DFT results

When AgBiCr$_2$O$_8$ in I$\bar{4}$, No. 82 is calculated with r2SCAN + SOC (remark: The undoped crystal's own electrons and holes change the coefficient by 10 μV/K or more up to 10¹⁹ per cm³ at 900 K, and the second set's often at heavier doping and lower temperature too. Those values hang on the gap, and on giving electrons and holes the same relaxation time. r2SCAN usually makes a gap too narrow. HSE06 gives these bands a gap of 2.28 eV; The holes are so heavy that they may hop rather than move in bands, which the calculation assumes), the undoped electrical conductivity over relaxation time at 900 K is 0.0044 ×10¹⁸ per Ω m s.